1. zincblende GaAs: r2SCAN cell volume V (8 atoms) 183.2 Å³, volume per atom 22.90 Å³
2. Al2CuPN4 in I-42m, No. 121: HSEsol unit-cell volume 156.6 Å³, number of atoms in the cell 16
3. K2SO4 in I4/mmm, No. 139: PBEsol volume of the unit cell 176.1 Å³, number of atoms in the cell 14, volume per atom 12.58 Å³
4. PbAg4 in R-3m, No. 166: r2SCAN conventional cell volume (hexagonal axes, Z = 3) 301.4 Å³
5. Sn2CoCe4La2 in Amm2, No. 38: PET-OMat-S (machine-learned potential) (remark: doubtful: it relaxed to a cell whose proportions differ from the given one's by over 8%) cell volume V (18 atoms) 511.6 Å³, volume per atom 28.42 Å³
6. LuHBr in R-3m, No. 166: HSE06+D3(BJ) cell volume (hexagonal axes, 18 atoms) 324.8 Å³
7. ZnAg2SiO4 in I-4, No. 82: HSE06 volume of the conventional unit cell 209.5 Å³, number of atoms in the cell 16
8. ordered Cd0.6Zn0.4S0.8Te0.2 in Imm2, No. 44: PBEsol unit cell volume (20 atoms) 475.5 Å³, volume per atom 23.77 Å³